Ti$_3$NbSi$_2$ (Cmcm)
functional: PET-OMat-S (machine-learned potential)
cell volume: 380.0 Å³
number of atoms in the cell: 24